DFT results

| compound | symmetry | theory | calculated direct–fundamental quasiparticle gap difference (G₀W₀, electron–hole interaction neglected) [eV] |
|---|---|---|---|
| Ba<sub>2</sub>Sr<sub>2</sub>O(O<sub>2</sub>)<sub>3</sub> | Pmma | G₀W₀@r²SCAN | 0.00 |
| BaSi<sub>2</sub>As<sub>2</sub> | P4<sub>2</sub>mc | G₀W₀@r²SCAN | 0.13 |
| sphalerite ZnTe | - | G₀W₀@r²SCAN | 0.00 |
| chalcopyrite AgGaTe<sub>2</sub> | - | G₀W₀@r²SCAN | 0.00 |